Compound, Space group, Functional, Remark, M_tot [μB per formula unit]
LaCo₂As₂, "Fmmm, orthorhombic", WC, another spin order may be lower, 1.74
EuIn₂Si₂, "P4mm, tetragonal", DFT-PBE, another spin order may be lower, 6.87
RbNdSe₂, "R3̄m, rhombohedral", r²SCAN+rVV10, 4f moments left out, 0.00
ahlfeldite (NiSeO₃·2H₂O), -, r²SCAN+U, -, 0.00
Hf₃C₂Te₂, "R3̄m, rhombohedral", r²SCAN+D4, -, 0.00
C15 ZrV₂, -, DFT-r2SCAN, -, 0.00
SrBi₂TiO₆, "P4/mmm, tetragonal", WC, another spin order may be lower, 1.92
CoMoN₂, "P6₃/mmc, hexagonal", AM05, other calculations of this phase find no net moment, 2.87
CoNi₃Mn₂, "P3m1, trigonal", DFT-HSE06, another spin order may be lower, 13.26
Pb(OH)₃, "R3, rhombohedral", DFT-r2SCAN, -, 0.00
Pb₂MnV₂O₈(OH), "P2₁/m, monoclinic", r²SCAN+U, -, 4.00
W3VS5Se3, P3m1, DFT-PBEsol, another spin order may be lower, 0.72
CsRh₂Cd₄, "P4/mmm, tetragonal", DFT-r2SCAN, -, 0.00
Ca7Ce8Re8CdH48, F-43m, r²SCAN+U, the magnetic order is undecided, 8.00
Ag₂MgGeSe₄, "I4̄, tetragonal", DFT-HSE06, -, 0.00
stannite Cu₂BeSnS₄, -, DFT-r2SCAN, -, 0.00
LaCu₁₂Zn₅AlGe₅Se₂₄, "C2, monoclinic", DFT-HSE06, -, 0.00
TmNi₂P₂, "I4/mmm, tetragonal", PBEsol+U, other calculations of this phase find no net moment, 1.03
BaSr₂Sc₆Zr₆Sb₆S₃, "Pmmn, orthorhombic", DFT-r2SCAN, the magnetic order is undecided, 0.06
GaSb₃O₆, "P1̄, triclinic", r²SCAN+rVV10, -, 0.00
CsKO2, P-62m, DFT-r2SCAN, -, 0.00
RbAuI3, C2/m, r²SCAN+rVV10, -, 0.00
SrCrS₂, "P4/nmm, tetragonal", DFT (LDA), another spin order may be lower, 3.52
VCrIr₃Co₃, "P6̄m2, hexagonal", DFT (LDA), -, 0.00